- CrNb4S8 (P63/mmc): r2SCAN isobaric heat capacity at room temperature 285 J/(mol K), heat capacity per unit mass at room temperature 0.419 kJ/(kg K), electronic heat capacity 3 J/(mol K)
- Sr2Ag3Sn6 (P-62m): r2SCAN energy above hull (E$_{hull}$) 100 meV/atom, cohesive energy (E$_{coh}$) 3.13 eV/atom, DOS at E$_{F}$ 0.36 per eV per atom, band-structure Sommerfeld coefficient γ$_{band}$ 9.3 mJ/(mol K²), theoretical density 6.69 g/cm³, energy of formation including the spin-orbit interaction -0.241 eV/atom
- Sr$_{3}$Au$_{8}$Al$_{3}$ (C2/m): r2SCAN energy above hull (E$_{hull}$) 33 meV/atom, cohesive energy (E$_{coh}$) 3.80 eV/atom, DOS at E$_{F}$ 0.38 per eV per atom, band-structure Sommerfeld coefficient γ$_{band}$ 12.6 mJ/(mol K²), theoretical density 10.5 g/cm³, energy of formation including the spin-orbit interaction -0.700 eV/atom
- Nb$_{2}$NiSe$_{2}$S$_{4}$ (C2/m): r2SCAN+rVV10 50 K vibrational entropy 21.6 J/(mol K), 100 K vibrational entropy 71.1 J/(mol K), 200 K vibrational entropy 171.0 J/(mol K), 298 K vibrational entropy 246.6 J/(mol K), 600 K vibrational entropy 394.2 J/(mol K), 1000 K vibrational entropy 506.7 J/(mol K)
- RuAl$_{2}$ (I4/mmm): PBEsol+DMFT electronic heat capacity coefficient 0.645 mJ/(mol K²)
- melt-quenched amorphous Si-Al-O (cation ratio Si:Al = 61:39): r2SCAN+rVV10 (remark: a learned potential made the glass) vibrational entropy at 300 K 1.70 k_B per atom, zero point energy E$_{ZP}$ 99.6 meV/atom
- melt-quenched amorphous Ti-Ta-Nb-Si-O (cation ratio Ti:Ta:Nb:Si = 53:30:11:6): r2SCAN+rVV10 (remark: a learned potential made the glass) vibrational entropy at 300 K 2.16 k_B per atom, zero point energy E$_{ZP}$ 75.4 meV/atom
- CrPt$_{2}$Cu (P4/mmm): r2SCAN energy above hull (E$_{hull}$) 20 meV/atom, cohesive energy (E$_{coh}$) 5.00 eV/atom, DOS at E$_{F}$ 0.45 per eV per atom, band-structure Sommerfeld coefficient γ$_{band}$ 4.20 mJ/(mol K²), theoretical density 15.02 g/cm³, energy of formation including the spin-orbit interaction -0.300 eV/atom
- ZnScAlO$_{4}$ (Imma): r2SCAN 50 K vibrational entropy 3.5 J/(mol K), 100 K vibrational entropy 19.6 J/(mol K), 200 K vibrational entropy 65.1 J/(mol K), 298 K vibrational entropy 109.2 J/(mol K), 600 K vibrational entropy 212.1 J/(mol K), 1000 K vibrational entropy 296.1 J/(mol K)
- Mo$_{4}$Ir$_{3}$Pt (Fmm2): PBEsol+DMFT electronic heat capacity coefficient 12.312 mJ/(mol K²)
- MgIn$_{12}$Ga$_{6}$ (R$\bar{3}$): r2SCAN cohesive energy (E$_{coh}$) 2.45 eV/atom, DOS at E$_{F}$ 0.44 per eV per atom, band-structure Sommerfeld coefficient γ$_{band}$ 19.8 mJ/(mol K²), theoretical density 6.40 g/cm³
- Y$_{3}$Mg$_{7}$Pt$_{4}$ (C2/m): r2SCAN energy above hull (E$_{hull}$) 55 meV/atom, cohesive energy (E$_{coh}$) 4.14 eV/atom, DOS at E$_{F}$ 0.54 per eV per atom, band-structure Sommerfeld coefficient γ$_{band}$ 17.8 mJ/(mol K²), theoretical density 6.93 g/cm³, energy of formation including the spin-orbit interaction -0.760 eV/atom